DFT results

Calculations on CsK2InBr4 (P2/m) with r2SCAN+rVV10 shifted to the HSE06 gap yield a long-wavelength refractive index of 1.79, an optical permittivity ε_opt of 3.19, a refractive index at 589 nm of 1.84, a long-wavelength birefringence of 0.018, a 589 nm birefringence of 0.018 and an Abbe number of 19.
Calculations on Ca2TiIr3Ge4 (P-4m2) with r2SCAN yield an average QTAIM charge of Ca of 1.42 e, an average QTAIM charge of Ti of 1.36 e, an average QTAIM charge of Ir of -1.32 e and an average QTAIM charge of Ge of -0.06 e.